hybrid DFT (HSE06) gives tetragonal AuCa2Sb (P4/mmm) a calculated E_gap with SO coupling of 0.00 eV.
DFT (r2SCAN) predicts that tetragonal OsTlO4 (I41/a) has a calculated E_gap with SO coupling of 0.00 eV.
r2SCAN+rVV10 gives monoclinic Bi3Pt2Ca2 (C2/m) a calculated E_gap with SO coupling of 0.00 eV.
hybrid DFT (HSE06) predicts that monoclinic Hf2GeSi (P21/m) has a calculated E_gap with SO coupling of 0.00 eV.
DFT (r2SCAN) gives tetragonal Pt2MnNb (P4/mmm) a calculated E_gap with SO coupling of 0.00 eV.
DFT (r2SCAN) predicts that tetragonal Pd9V2Hf (P4/mmm) has a calculated E_gap with SO coupling of 0.00 eV.
DFT (r2SCAN) gives tetragonal Pt2ErSi2 (P4/nmm) (remark: 4f levels left out) a calculated E_gap with SO coupling of 0.00 eV.
DFT (r2SCAN) predicts that monoclinic Zn5Au2Ag2 (C2/m) has a calculated E_gap with SO coupling of 0.00 eV.
hybrid DFT (HSE06) gives orthorhombic SnPd2Sr2 (Fdd2) a calculated E_gap with SO coupling of 0.00 eV.
DFT (r2SCAN) gives cubic AlGaIrRu (F-43m) a calculated E_gap with SO coupling of 0.00 eV.
DFT (r2SCAN) predicts that CrSbSe2 (R-3m) has a calculated E_gap with SO coupling of 0.00 eV.
hybrid DFT (HSE06) gives Ca4Te3 (R-3m) a calculated E_gap with SO coupling of 0.00 eV.
DFT (r2SCAN) gives tetragonal AuPd2Y3 (P4/mmm) a calculated E_gap with SO coupling of 0.00 eV.
r2SCAN+rVV10 predicts that monoclinic Ti2HgSe4 (C2/m) has a calculated E_gap with SO coupling of 0.00 eV.
DFT (r2SCAN) gives cubic BiSnTi6 (Pm-3) a calculated E_gap with SO coupling of 0.00 eV.
hybrid DFT (HSE06) predicts that CaGa10O16 (R3m) has a calculated E_gap with SO coupling of 3.71 eV.
hybrid DFT (HSE06) gives a random alloy of ZrSe1.875S1.125 (P21/m) a calculated E_gap with SO coupling of 1.42 eV, a calculated E_g^dir of 1.60 eV and a calculated bandgap bowing coefficient b of 0.43 eV.
r2SCAN+rVV10 gives Ba3SnBr2 (Immm) a calculated E_gap with SO coupling of 0.00 eV.
hybrid DFT (HSE06) gives tetragonal W8SrO24 (I-42m) a calculated E_gap with SO coupling of 0.00 eV.
hybrid DFT (HSE06) predicts that In4AlS6 (Cc) has a calculated E_gap with SO coupling of 0.00 eV.
hybrid DFT (HSE06) gives a random solid solution of Sc0.75Bi0.25VO4 (I41/amd) a calculated E_gap with SO coupling of 3.77 eV.
hybrid DFT (HSE06) predicts that hexagonal Sn3La5P (P63/mcm) has a calculated E_gap with SO coupling of 0.00 eV.
r2SCAN+rVV10 gives orthorhombic CuTlTeSe3 (Cmcm) a calculated E_gap with SO coupling of 0.00 eV.
DFT (r2SCAN) gives tetragonal Pt4Fe5 (I4/mmm) a calculated E_gap with SO coupling of 0.00 eV.
hybrid DFT (HSE06) gives monoclinic TlLiRbSe2 (C2/m) a calculated E_gap with SO coupling of 0.00 eV.
hybrid DFT (HSE06) predicts that a random solid solution of In2Se2.778O0.222 (P61) has a calculated E_gap with SO coupling of 1.75 eV.
DFT (r2SCAN) predicts that orthorhombic Ir5CrTi2 (Pbam) has a calculated E_gap with SO coupling of 0.00 eV.
hybrid DFT (HSE06) gives tetragonal BiPd6La (P4/mmm) a calculated E_gap with SO coupling of 0.00 eV.
DFT (r2SCAN) predicts that tetragonal Zn5Cu4Hf (P4/mmm) has a calculated E_gap with SO coupling of 0.00 eV.
DFT (r2SCAN) predicts that tetragonal GaCuHf4 (P4/mcc) has a calculated E_gap with SO coupling of 0.00 eV.
r2SCAN+rVV10 gives monoclinic TiRh2Te3 (P21/m) a calculated E_gap with SO coupling of 0.00 eV.
DFT (r2SCAN) gives monoclinic Au4RhBa7 (Cm) a calculated E_gap with SO coupling of 0.00 eV.